First-principles data

[DFT (r2SCAN)] tetragonal LaScIn (P4/nmm): size of the Sc NMR quadrupolar coupling C_Q = 5.78 MHz, highest Sc NQR frequency = 1.24 MHz, indium electric field gradient (V_zz) = 7.13 ×10²¹ V/m², asymmetry parameter of the electric field gradient at In = 0.00, size of the In NMR quadrupolar coupling C_Q = 133 MHz, highest In NQR frequency = 22.2 MHz
[DFT (r2SCAN)] orthorhombic BaMgPd2 (Pmmn): size of the Mg NMR quadrupolar coupling C_Q = 9.56 MHz, highest Mg NQR frequency = 2.84 MHz, palladium electric field gradient (V_zz) = 6.49 ×10²¹ V/m², asymmetry parameter of the electric field gradient at Pd = 0.24, size of the Pd NMR quadrupolar coupling C_Q = 104 MHz, highest Pd NQR frequency = 30.7 MHz
[DFT (r2SCAN)] LuBiO4 (I41/a): size of the Bi NMR quadrupolar coupling C_Q = 194 MHz, highest Bi NQR frequency = 32.3 MHz, oxygen electric field gradient (V_zz) = 12.8 ×10²¹ V/m², asymmetry parameter of the electric field gradient at O = 0.07, size of the O NMR quadrupolar coupling C_Q = 7.93 MHz, highest O NQR frequency = 2.38 MHz
[r²SCAN+rVV10] hexagonal BiNb3Te3 (P63/m): size of the Nb NMR quadrupolar coupling C_Q = 27.4 MHz, highest Nb NQR frequency = 4.22 MHz, tellurium electric field gradient (V_zz) = -6.25 ×10²¹ V/m², asymmetry parameter of the electric field gradient at Te = 0.17
[r²SCAN+rVV10] orthorhombic CsBaPS4 (Pnma): size of the Ba NMR quadrupolar coupling C_Q = 33.6 MHz, highest Ba NQR frequency = 17.3 MHz, phosphorus electric field gradient (V_zz) = -0.20 ×10²¹ V/m², asymmetry parameter of the electric field gradient at P = 0.77
[r²SCAN+rVV10] rhombohedral Cs3RbK4I8 (R-3m): size of the Rb NMR quadrupolar coupling C_Q = 4.31 MHz, highest Rb NQR frequency = 2.15 MHz
[DFT (r2SCAN)] CaNi4Ge (Cmmm): size of the Ge NMR quadrupolar coupling C_Q = 34.7 MHz, highest Ge NQR frequency = 5.72 MHz
[DFT (r2SCAN)] monoclinic LiInMo2O8 (C2/c): size of the In NMR quadrupolar coupling C_Q = 89.4 MHz, highest In NQR frequency = 14.5 MHz, molybdenum electric field gradient (V_zz) = 10.0 ×10²¹ V/m², asymmetry parameter of the electric field gradient at Mo = 0.82, size of the Mo NMR quadrupolar coupling C_Q = 5.34 MHz, highest Mo NQR frequency = 1.46 MHz
[DFT (r2SCAN)] tetragonal MnIrPtGa (I-4m2): size of the Ga NMR quadrupolar coupling C_Q = 2.02 MHz, highest Ga NQR frequency = 1.01 MHz
[DFT (r2SCAN)] tetragonal Ba2PdGa4Ge3 (P-4m2): size of the Pd NMR quadrupolar coupling C_Q = 59.1 MHz, highest Pd NQR frequency = 17.7 MHz
[r²SCAN+U] tetragonal Sr2CoSbO6 (I4/mmm): size of the Co NMR quadrupolar coupling C_Q = 144 MHz, highest Co NQR frequency = 30.9 MHz, antimony electric field gradient (V_zz) = 7.33 ×10²¹ V/m², asymmetry parameter of the electric field gradient at Sb = 0.00, size of the Sb NMR quadrupolar coupling C_Q = 96.2 MHz, highest Sb NQR frequency = 28.9 MHz
[r²SCAN+rVV10] rhombohedral AgBi2TeS3 (R-3m): size of the S NMR quadrupolar coupling C_Q = 3.68 MHz, highest S NQR frequency = 1.88 MHz